Computed values

Compound, Symmetry, System, Theory, Remark, Result
AgCuAl₂S₄, "I-42m, tetragonal", -, r2SCAN meta-GGA, -, Cv(50 K) 48.0 J/(mol K); Cv(100 K) 94.4 J/(mol K); Cv(200 K) 152.0 J/(mol K); Cv(298 K) 174.4 J/(mol K); Cv(600 K) 192.8 J/(mol K); Cv(1000 K) 196.8 J/(mol K)
Mn₄AuGeC₂, "P-6m2, hexagonal", -, r2SCAN meta-GGA, -, energy above the ground-state hull 125 meV/atom; cohesive energy 4.51 eV per atom; Fermi-level density of states 0.44 per eV per atom; band value of the electronic specific heat coefficient 8.24 mJ/(mol K²); ρ 9.12 g cm⁻³; formation energy per atom including spin-orbit coupling -0.080 eV per atom
LaPd₆Al₁₂, "R-3m, rhombohedral", -, r2SCAN meta-GGA, -, energy above the ground-state hull 99 meV/atom; cohesive energy 4.42 eV per atom; Fermi-level density of states 0.32 per eV per atom; band value of the electronic specific heat coefficient 14.2 mJ/(mol K²); ρ 5.65 g cm⁻³
YMn₃Al₉, "C2/m, monoclinic", -, r2SCAN meta-GGA, -, energy above the ground-state hull 0.0 meV/atom; cohesive energy 3.88 eV per atom; Fermi-level density of states 0.40 per eV per atom; band value of the electronic specific heat coefficient 12.3 mJ/(mol K²); ρ 4.03 g cm⁻³
RuNiPd₄, "Amm2, orthorhombic", -, PBEsol+DMFT, -, linear specific heat coefficient γ 38.016 mJ/(mol K²)
Nb2Rh2B3, P63/mmc, -, "PET-MAD, harmonic, on a structure that the potential relaxed and DFT didn't", -, edge ratio ν_high/ν_low of the lowest-lying vibrational band gap predicted by an ML potential (1 for a gapless spectrum) 1.77; MLIP zero-point energy E_ZPE 66.2 meV/atom; MLIP vibrational entropy S_vib at 298 K 147.0 J/(mol K)
Cm₆HfO₁₂, "R-3, rhombohedral", -, r2SCAN meta-GGA, -, Cv(50 K) 0.58 k_B per atom; Cv(100 K) 1.27 k_B per atom; Cv(200 K) 2.18 k_B per atom; Cv(298 K) 2.55 k_B per atom; Cv(600 K) 2.87 k_B per atom; Cv(1000 K) 2.96 k_B per atom
Ni3Ti(PO4)4, Pm, -, r2SCAN+U, -, energy above the ground-state hull 96 meV/atom; Fermi-level density of states 0.09 per eV per atom; band value of the electronic specific heat coefficient 4.8 mJ/(mol K²); ρ 3.81 g cm⁻³
Y₂CoPdO₆, "P2₁/c, monoclinic", -, r2SCAN+U, -, Cv(50 K) 25 J/(mol K); Cv(100 K) 78 J/(mol K); Cv(200 K) 157 J/(mol K); Cv(298 K) 196 J/(mol K); Cv(600 K) 234 J/(mol K); Cv(1000 K) 244 J/(mol K)
Cu₂AlBS₄, "I-4, tetragonal", -, "r2SCAN, quasi-harmonic to first order, at constant pressure, with the electrons' part, if any", -, r2SCAN-calculated heat capacity Cp at 300 K 166.4 J/(mol K)
TaNbAs₄, "Cm, monoclinic", -, r2SCAN meta-GGA, -, energy above the ground-state hull 0.0 meV/atom; cohesive energy 4.88 eV per atom; Fermi-level density of states 0.07 per eV per atom; band value of the electronic specific heat coefficient 0.96 mJ/(mol K²); ρ 8.75 g cm⁻³; formation energy per atom including spin-orbit coupling -0.572 eV per atom
CoPtNi₃Al₅, "P4mm, tetragonal", "ordered, space group P4mm, 9% unlike pairs", PBEsol+DMFT, -, linear specific heat coefficient γ 17.54 mJ/(mol K²)
B2 TiRu, Pm-3m, +6.75% shear strain between [001] and [110], PBEsol+DMFT, -, linear specific heat coefficient γ 1.306 mJ/(mol K²)
BaMo2O7, Cmc21, -, "a learned potential, harmonic, on a structure that the potential relaxed and DFT didn't", -, edge ratio ν_high/ν_low of the lowest-lying vibrational band gap predicted by an ML potential (1 for a gapless spectrum) 1.64; MLIP zero-point energy E_ZPE 69.5 meV/atom; MLIP vibrational entropy S_vib at 298 K 226 J/(mol K)
V₂Pd₂Pt, "Cmmm, orthorhombic", -, r2SCAN meta-GGA, -, energy above the ground-state hull 90 meV/atom; cohesive energy 5.01 eV per atom; Fermi-level density of states 0.80 per eV per atom; band value of the electronic specific heat coefficient 9.40 mJ/(mol K²); ρ 11.52 g cm⁻³; formation energy per atom including spin-orbit coupling -0.366 eV per atom
Ir₃PtCo₂, "P3m1, trigonal", -, PBEsol+DMFT, -, linear specific heat coefficient γ 74.04 mJ/(mol K²)
Sr2Ag3Zn4Ga, P-4m2, -, r2SCAN meta-GGA, -, energy above the ground-state hull 53 meV/atom; cohesive energy 2.33 eV per atom; Fermi-level density of states 0.46 per eV per atom; band value of the electronic specific heat coefficient 10.9 mJ/(mol K²); ρ 6.44 g cm⁻³
(100) Ir₅Co₄ surface, "I4/mmm, tetragonal", slab thickness = 7.8 Å, PBEsol+DMFT, not the ground state, linear specific heat coefficient γ 121.23 mJ/(mol K²)
calcium diazenide (CaN2), "I4/mmm, tetragonal", -, r2SCAN meta-GGA, -, third-law entropy at 298.15 K 62.22 J/(mol K)
Zr₂Se, "P4/nmm, tetragonal", -, r2SCAN meta-GGA, -, energy above the ground-state hull 72 meV/atom; cohesive energy 5.62 eV per atom; Fermi-level density of states 0.48 per eV per atom; band value of the electronic specific heat coefficient 3.39 mJ/(mol K²); ρ 6.70 g cm⁻³
InTiTe₂, "R3m, rhombohedral", -, r2SCAN+rVV10, -, energy above the ground-state hull 77 meV/atom; cohesive energy 3.72 eV per atom; Fermi-level density of states 0.16 per eV per atom; band value of the electronic specific heat coefficient 1.52 mJ/(mol K²); ρ 6.30 g cm⁻³; formation energy per atom including spin-orbit coupling -0.572 eV per atom
BaNi2Si2, C2/m, -, PBEsol+DMFT, -, linear specific heat coefficient γ 4.880 mJ/(mol K²)
CaLaN₄, "C2, monoclinic", -, "r2SCAN, harmonic, at constant volume", -, r²SCAN-calculated harmonic lattice heat capacity Cv at 298 K 116.4 J/(mol K)
FeCo₃, "P2₁/m, monoclinic", -, r2SCAN meta-GGA, -, energy above the ground-state hull 36 meV/atom; cohesive energy 4.79 eV per atom; Fermi-level density of states 0.76 per eV per atom; band value of the electronic specific heat coefficient 7.20 mJ/(mol K²); ρ 8.64 g cm⁻³